Computed values

compound & space group & system & theory & remark & result \\
\hline
(0001) NbKSe$_2$ surface & P6$_3$/mmc & - & r²SCAN & - & surface ionisation energy 1.97 eV \\
(101) tribarium silicate surface & I4/mcm & top layer a half layer of O, then O and Ba, from the bulk band edges & HSE06 & - & surface ionisation energy 5.06 eV \\
magnesite (magnesium carbonate) & - & (10$\bar{1}$4)-oriented surface & r²SCAN & - & surface ionisation energy 7.10 eV \\
(010) RuAlSr$_4$O$_8$ surface & Cmmm & top layer 2 O, then 2 Sr, from the bulk band edges & r²SCAN & - & surface ionisation energy 3.58 eV \\
LaAuO & P4/nmm & (101) surface, 3.5 Å film & AM05 & - & surface ionisation energy 3.55 eV \\
(101) Cu$_2$YO$_4$ surface & I4$_1$/a & top layer O, then O and 3 Cu, from the bulk band edges & HSE06 & - & surface ionisation energy 8.62 eV \\
(21$\bar{3}$) Zr$_3$Y$_4$O$_{12}$ surface & P$\bar{1}$ & top layer Y$_2$ZrO$_6$, then Zr, from the bulk band edges & HSE06 & - & surface ionisation energy 6.53 eV \\
(001) GdSr$_2$SbO$_6$ surface & P2$_1$/c & top layer O, then 2 Sr, from the bulk band edges & HSE06 & - & surface ionisation energy 5.29 eV \\
(001) C$_{10}$H$_8$N$_6$Se$_2$Zn surface & Cmce & top layer Se, then C, N (out of C$_2$N$_3$) and Zn, from the bulk band edges & r2SCAN+rVV10 & - & surface ionisation energy 7.43 eV \\
(001) X2-lutetium oxyorthosilicate surface & - & top layer Lu, then O and O, from the bulk band edges & r²SCAN & - & surface ionisation energy 5.97 eV \\
stibioclaudetite (SbAsO$_3$) & P2$_1$/c & (010)-oriented surface, top layer AsO, then SbO, from the bulk band edges & HSE06 & - & surface ionisation energy 6.29 eV \\
(100) CrGeSbO$_6$ surface & P4$_2$nm & top layer 3 O, then CrGeSb, from the bulk band edges & HSE06 & - & surface ionisation energy 8.98 eV \\
(010) vanadium dioxide surface & Pca2$_1$ & top layer O, then V, O and O, from the bulk band edges & r2SCAN+U & - & surface ionisation energy 6.68 eV \\
(11$\bar{2}$0) AlBaLiF$_6$ surface & P312 & slab thickness = 10.3 Å & HSE06 & - & surface ionisation energy 9.40 eV \\
(10$\bar{1}$1) SrLiP surface & P6$_3$/mmc & top layer a half layer of Sr, then Li, from the bulk band edges & HSE06 & - & surface ionisation energy 2.62 eV \\
(0001) α-gallium(III) oxide surface & R$\bar{3}$c & - & r2SCAN+U & - & surface ionisation energy 7.01 eV \\
PbCa$_2$Br$_6$ & - & neutral V$_{Br}$ defect (next to 1 Ca and 2 Pb) in a sheet, 27-site supercell & r2SCAN+rVV10 & doubtful & ionisation energy 5.13 eV \\
KNaHg2Br6 & R-3 & (11-20) surface, 3.6 Å film & HSE06 & - & surface ionisation energy 7.20 eV \\
(001) SrLiP$_3$O$_9$ surface & P$\bar{1}$ & top layer O, then O and Sr, from the bulk band edges & r²SCAN & - & surface ionisation energy 8.21 eV \\
CsNdSe2 & P63/mmc & (0001) surface & r2SCAN+rVV10 & 4f levels left out & surface ionisation energy 2.06 eV \\
(010) KGeON surface & Pca2$_1$ & - & r²SCAN & - & surface ionisation energy 3.15 eV \\
GaAlSb2 & P-4m2 & (100) surface, ending in AlSb over GaSb, from the bulk band edges & HSE06 & - & surface ionisation energy 4.99 eV \\
KNOF2 & Pnma & (001) surface, ending in O over N, 2 F, K and O, from the bulk band edges & r²SCAN & - & surface ionisation energy 7.05 eV \\
Ag3VSe2S2 & Cmm2 & (201) surface, ending in Se over Se and 3 Ag, from the bulk band edges & r2SCAN+rVV10 & - & surface ionisation energy 5.74 eV \\
($\bar{1}$11) BiTe$_2$Br$_4$ surface & P$\bar{1}$ & top layer Br, then Br and Br, from the bulk band edges & r2SCAN+rVV10 & - & surface ionisation energy 6.75 eV \\
(010) AlCuTeS surface & Cc & top layer Cu, then TeS, from the bulk band edges & r²SCAN & - & surface ionisation energy 5.34 eV \\
(121) SrBa$_4$F$_{10}$ surface & I4/m & top layer F, then 4 F, from the bulk band edges & HSE06 & - & surface ionisation energy 8.93 eV \\
YSeF & P21/m & (10-1) surface, ending in Se (out of YSe) over F, from the bulk band edges & r²SCAN & - & surface ionisation energy 5.96 eV \\
(130) ZnBa$_2$Sb$_2$ surface & Ibam & top layer Ba, then Sb and BaSb, from the bulk band edges & r2SCAN+rVV10 & - & surface ionisation energy 2.80 eV \\
(114) Zn$_3$CdSe$_4$ surface & P$\bar{4}$m2 & top layer Zn3CdSe4, then Zn3CdSe4, from the bulk band edges & HSE06 & - & surface ionisation energy 6.24 eV \\
(100) spinel CdDy$_2$S$_4$ surface & - & top layer a half layer of Cd, then Dy$_2$S$_4$, from the bulk band edges & HSE06 & 4f levels left out & surface ionisation energy 6.41 eV \\
(10$\bar{1}$) AgScS$_2$O$_8$ surface & C2/m & top layer 2 O, then 2 O and S, from the bulk band edges & r²SCAN & - & surface ionisation energy 6.83 eV \\